{"formula": "ZrMoCS", "sg": "P-6m2", "case": "-0.5% biaxial strain in the (0001) plane", "xc": "PBEsol", "density of states within about 0.4 eV of the Fermi level [states/eV per atom]": 0.528, "energy relative to the unstrained cell [meV/atom]": 0.761, "mean in-plane stress, positive in tension [GPa]": -1.630}
{"formula": "Hf2TiSe4Te2", "sg": "P3m1", "xc": "r2SCAN+D3(BJ)", "remark": "doubtful", "density of states within about 0.4 eV of the Fermi level [states/eV per atom]": 0.176}
{"formula": "trigonal WSiC2", "sg": "P3m1, no. 156", "case": "at a (0001) biaxial strain of -0.5%, indices referred to the ordered structure's axes", "xc": "PBE", "density of states within about 0.4 eV of the Fermi level [states/eV per atom]": 0.335}
{"formula": "tetragonal Hf2V2GeSi", "sg": "P4mm, no. 99", "case": "Vac_Hf (q = 0) (13-fold site), 24-atom supercell", "xc": "r2SCAN+SOC", "density of states within about 0.4 eV of the Fermi level [states/eV per atom]": 0.577}
{"formula": "trigonal CoCu5", "sg": "P-3m1, no. 164", "case": "Pd_Cu (site 1 of 3), Pd doping level: 20%", "xc": "LDA", "density of states within about 0.4 eV of the Fermi level [states/eV per atom]": 0.643, "spin polarisation near the Fermi level [%]": -43.84, "net spin moment of the cell [μB]": 1.707, "largest spin moment on one atom [μB]": 1.559}
{"formula": "orthorhombic AgCu5Sn2", "sg": "Pmm2, no. 25", "case": "V_Sn (q = 0) (site 2 of 2), 32-atom supercell", "xc": "r2SCAN", "density of states within about 0.4 eV of the Fermi level [states/eV per atom]": 0.283}
{"formula": "rock salt ZrC", "xc": "revPBE", "density of states within about 0.4 eV of the Fermi level [states/eV per atom]": 0.160}
{"formula": "monoclinic ZrNb5N6", "sg": "C2/m, no. 12", "xc": "PBE", "density of states within about 0.4 eV of the Fermi level [states/eV per atom]": 0.401}
{"formula": "IrTe2", "sg": "P-3m1", "case": "neutral Te vacancy, 27-atom cell", "xc": "LDA", "density of states within about 0.4 eV of the Fermi level [states/eV per atom]": 0.541}
{"formula": "trigonal HfTiTe4", "sg": "P-3m1, no. 164", "case": "Nb_Hf, sublattice concentration 1/4", "xc": "PBE", "density of states within about 0.4 eV of the Fermi level [states/eV per atom]": 0.419}
{"formula": "tetragonal BaSr2Ge3O9", "sg": "P4/mmm, no. 123", "case": "(110) in-plane biaxial strain of +3%", "xc": "r2SCAN+D3(BJ)", "density of states within about 0.4 eV of the Fermi level [states/eV per atom]": 0.164}
{"formula": "monoclinic Zr2As3P", "sg": "Pm, no. 6", "case": "Hf_Zr (site 4 of 4), Hf doping level: 6.25%", "xc": "r2SCAN", "density of states within about 0.4 eV of the Fermi level [states/eV per atom]": 0.158}
{"formula": "monoclinic Pt3PdSi4", "sg": "Pm, no. 6", "xc": "r2SCAN", "density of states within about 0.4 eV of the Fermi level [states/eV per atom]": 0.227}
{"formula": "W", "sg": "Im-3m", "xc": "PBEsol", "density of states within about 0.4 eV of the Fermi level [states/eV per atom]": 0.493, "shear modulus (Hill average) [GPa]": 156.9, "Young's modulus (Hill average) [GPa]": 405.6, "elastic constant C11 [GPa]": 547.6, "elastic constant C12 [GPa]": 215.7, "elastic constant C44 [GPa]": 151.1, "experiment": "shear modulus = 160.6 GPa (bcc), Young's modulus = 407 GPa (wire), C11 = 512.6 GPa (single crystal, 293 K, ultrasonic), C12 = 205 GPa (bcc), C44 = 160 GPa (bcc)"}
{"formula": "tetragonal KNi2Se2", "sg": "I4/mmm, no. 139", "case": "V_K (q = 0), 25-atom supercell", "xc": "LDA", "density of states within about 0.4 eV of the Fermi level [states/eV per atom]": 1.141}
{"formula": "Ag", "xc": "r2SCAN", "density of states within about 0.4 eV of the Fermi level [states/eV per atom]": 0.260}
{"formula": "trigonal RuWN2", "sg": "P3m1, no. 156", "case": "V_Ru (q = 0), 36-atom supercell", "xc": "PBE", "density of states within about 0.4 eV of the Fermi level [states/eV per atom]": 0.553}
{"formula": "HfMoCN", "sg": "P3m1", "xc": "PBE", "density of states within about 0.4 eV of the Fermi level [states/eV per atom]": 0.375}
{"formula": "trigonal TaMoS3Te", "sg": "P3m1, no. 156", "case": "V_Ta (q = 0), 24-atom supercell", "xc": "r2SCAN+D3(BJ)-ATM+SOC", "density of states within about 0.4 eV of the Fermi level [states/eV per atom]": 0.372}
{"formula": "diamond-cubic Ge", "sg": "Fd-3m", "xc": "PBEsol", "density of states within about 0.4 eV of the Fermi level [states/eV per atom]": 0.039, "shear modulus (Hill average) [GPa]": 47.94, "Young's modulus (Hill average) [GPa]": 116.3, "elastic constant C11 [GPa]": 115.0, "elastic constant C12 [GPa]": 43.60, "elastic constant C44 [GPa]": 58.43, "experiment": "shear modulus = 55 GPa (polycrystal, 298 K), Young's modulus = 128 GPa, C11 = 129.8 GPa (diamond structure, elastic wave velocity), C12 = 47.9 GPa (diamond, single crystal), C44 = 66.8 GPa (single crystal, 298 K)"}
{"formula": "rhombohedral Ta2NbB6", "sg": "R-3m, no. 166", "xc": "WC", "remark": "doubtful", "density of states within about 0.4 eV of the Fermi level [states/eV per atom]": 0.313}
{"formula": "cubic K2OsBr6", "case": "S_Br, sublattice concentration 1/24", "xc": "PBE", "density of states within about 0.4 eV of the Fermi level [states/eV per atom]": 0.428, "spin polarisation near the Fermi level [%]": -57.73, "net spin moment of the cell [μB]": 4.998, "largest spin moment on one atom [μB]": 1.312}
{"formula": "HfZrCN", "sg": "R3m", "case": "neutral Hf interstitial, 28-atom cell", "xc": "PBEsol", "density of states within about 0.4 eV of the Fermi level [states/eV per atom]": 0.270}
{"formula": "Hf3TiN4", "sg": "Pm-3m", "case": "neutral N vacancy (next to 4 Hf and 2 Ti), 32-atom cell", "xc": "r2SCAN", "density of states within about 0.4 eV of the Fermi level [states/eV per atom]": 0.365}